Computed values

Ga5Al2SbAs6 (space group R3m) was studied in HISS+SOC, where its calculated min. direct gap equals 0.735 eV. Cd2Zn2STe3 (space group #156) was studied in HSE06, where its calculated min. direct gap equals 0.909 eV. Within HSE06, Sc4La3BiO12 (space group #1) (+1% biaxial strain in the (001) plane) is found to have a calculated min. direct gap of 4.719 eV. K2GaF5 (space group P4/mmm) was studied in HSE06, where its calculated min. direct gap equals 7.951 eV, its isotropic shear modulus μ (Hill approximation) equals 11.62 GPa, its Hill Young's modulus E_H equals 30.24 GPa, its C11 equals 42.87 GPa, its C12 equals 4.80 GPa and its C13 equals 12.29 GPa. C6H6S6 (space group #14) was studied in r²SCANh, where its calculated min. direct gap equals 3.237 eV. Within r²SCAN, Mg4ZnTe5 (space group R-3m) is found to have a calculated min. direct gap of 0.689 eV. Within non-SCC DFTB+LJ (tight binding), n-decane (C10H22) (at 1.5 GPa) is found to have a calculated min. direct gap of 14.99 eV. Within HSE06+D3, SbAs3Se6 (space group #11) (+1.6% uniaxial strain along [100]) is found to have a calculated min. direct gap of 1.184 eV, a strain-induced change in total energy of 0.429 meV/atom and a longitudinal stress in uniaxial tension (+) or compression (−) of 0.348 GPa.